Computed values

formula	space group	case	experiment	theory	result
rock-salt AgBr	Fm-3m	-	bulk modulus 40.5 GPa	GFN1-xTB (tight binding)	incompressibility 55 GPa
KSc<sub>2</sub>AsS<sub>2</sub>	P-3m1, trigonal	-	-	r²SCAN	clamped-ion dielectric permittivity ε(∞) 8.10; lowest optic-mode frequency ω<sub>opt</sub>,min 105 cm^-1; highest zone-centre phonon wavenumber with the longitudinal-optical (LO) correction 348 cm^-1; greatest of the three principal refractive indices 3.08; largest principal value of Z*(Sc) 4.38 e
LaCoSi	P4/nmm, tetragonal	double counting: fixed, kelvin: 600	-	PBEsol+DMFT at 600 K with a fixed double counting	proportion of states on the magnetic ions at the poorer edge of the DMFT band gap, defined as 0 if the gap is absent or set by a broad band 0.0 %
NbWSi<sub>4</sub>	Cmmm, orthorhombic	-	-	r²SCAN	atomic volume 14.0 Å³ per atom
FeRh<sub>3</sub>	Pm-3m, cubic	-	-	r²SCAN	enthalpy of formation -0.10 eV per atom
PtCuAl<sub>4</sub>	I422, tetragonal	-	-	r²SCAN	calculated VBM–CBM gap 0.00 eV
ZrPt<sub>2</sub>Zn	Fm-3m, cubic	-	-	r²SCAN	theoretical density 13.70 g cm⁻³; energy of cohesion 5.53 eV per atom; density of states at the Fermi level 0.46 per eV per atom
TiO<sub>2</sub>-II	Pbcn, orthorhombic	-	TiO2 (rutile, P42/mnm): static permittivity 100 (ceramic)	GGA-PBE	ε(0) 81.8